{"formula": "CaMgGe2", "sg": "Pnma", "xc": "r²SCAN", "DOS at the Fermi level [per eV per atom]": 0.46}
{"formula": "La2RhZn", "sg": "P21/m", "xc": "r²SCAN", "DOS at the Fermi level [per eV per atom]": 0.70}
{"formula": "CaPt4P2", "sg": "P42/mnm", "xc": "r²SCAN", "DOS at the Fermi level [per eV per atom]": 0.37}
{"formula": "LaYS2", "sg": "R3m, rhombohedral", "xc": "r²SCAN", "DOS at the Fermi level [per eV per atom]": 0.23}
{"formula": "TbPt4In", "sg": "F-43m, cubic", "xc": "r²SCAN", "DOS at the Fermi level [per eV per atom]": 0.57}
{"formula": "Zr2W2C3", "sg": "C2/m, monoclinic", "xc": "r²SCAN", "DOS at the Fermi level [per eV per atom]": 0.38}
{"formula": "LuPa2O6", "sg": "Immm, orthorhombic", "xc": "r²SCAN", "DOS at the Fermi level [per eV per atom]": 0.33}
{"formula": "Ra2AmWO6", "sg": "Fm-3m, cubic", "xc": "r2SCAN+U", "DOS at the Fermi level [per eV per atom]": 0.19}